Computed values

[r²SCAN+D3(BJ)] TiSTe [R-3m]: unit cell volume (hexagonal axes, Z = 6) = 422.7 Å³
[HSE] Al1 La1 [Cmcm, no. 63]: cell volume V (16 atoms) = 426.4 Å³
[r²SCAN] Co14 Fe12 Ga4 Rb1 [P3m1, no. 156]: conventional cell volume (Z = 1) = 415.1 Å³, volume per atom = 13.39 Å³
[r²SCAN+rVV10] scrutinyite-type tin(IV) oxide: cell volume = 141.4 Å³, number of atoms in the cell = 12
[LDA] In1 N5 Sc4 [R-3m, no. 166]: unit cell volume (hexagonal axes) = 335.6 Å³, number of formula units Z = 3
[MACE-MPA-0 (machine-learned potential)] Cl2 O2 Sr2 Zn1 [C2/m, no. 12]: unit cell volume = 295.3 Å³, number of formula units Z = 2
[GGA-PBEsol] Mo3 Nb1 [P4/mmm, no. 123]: volume of the unit cell = 63.30 Å³, number of atoms in the cell = 4
[r²SCAN] Al1 Au1 Mn1 [P4/mmm, no. 123]: cell volume V = 92.40 Å³, number of formula units Z = 2, volume per atom = 15.40 Å³
[rev-vdW-DF2] Bi4 Ge1 S1 Te6 [P-3m1, no. 164]: volume of the unit cell (Z = 1) = 388.1 Å³
[HSE] Cd1 Cu2 S4 Si1 [Pmn2_1, no. 31]: conventional cell volume = 311.8 Å³, number of atoms in the cell = 16, volume per atom = 19.49 Å³
[LDA] Pb2 Se2 Sn1 Te1 [I4/mmm, no. 139]: conventional cell volume = 338.7 Å³, number of atoms in the cell = 12
[r²SCAN] N3 Sc2 Ti1 [Immm, no. 71]: cell volume V = 127.6 Å³, number of atoms in the cell = 12
[MACE-MPA-0 (machine-learned potential)] ordered PbS0.25Te0.25Se0.5 [P4/mmm, no. 123]: unit-cell volume = 247.7 Å³, number of atoms in the cell = 8
[r²SCAN] Ge3 Nb1 Sn2 Th3 [P6_3/mcm, no. 193]: unit cell volume (Z = 2) = 439.2 Å³, volume per atom = 24.40 Å³
[PET-OMat-S (machine-learned potential)] Bi2 O6 Sr1 [P-31m, no. 162]: conventional cell volume (9 atoms) = 151.0 Å³
[PET-MAD-S 1.6+D3(BJ) (machine-learned potential)] Cd1 S3 Zn2 [I-4m2, no. 119]: unit cell volume (12 atoms) = 252.3 Å³
[r²SCAN+rVV10] Ru2P2S [P21]: volume of the conventional unit cell = 1155 Å³, number of formula units Z = 16, volume per atom = 14.44 Å³
[PET-MAD-S 1.6 (machine-learned potential)] rocksalt zinc monosulfide [Fm-3m, no. 225]: cell volume V (Z = 4) = 129.6 Å³, volume per atom = 16.20 Å³
[MEAM (force field)] L12 TiNi3 [Pm-3m, no. 221]: volume of the conventional unit cell = 47.95 Å³, number of formula units Z = 1
[HSE] S1 Se1 Te2 Zr2 [Imm2, no. 44]: unit cell volume = 352.4 Å³, number of formula units Z = 2
[r²SCAN+rVV10] rhombohedral boron monosulfide: volume of the conventional unit cell (hexagonal axes) = 163.4 Å³, number of atoms in the cell = 12
[r²SCAN] Si1 Te4 Tl2 Zn1 [I-42m, no. 121]: unit cell volume = 501.6 Å³, number of atoms in the cell = 16
[r²SCAN] Mn5Rh6Ga [Immm]: conventional cell volume = 333.6 Å³, number of formula units Z = 2
[PET-OMat-S (machine-learned potential)] SrCoO6I [P312]: cell volume (9 atoms) = 122.7 Å³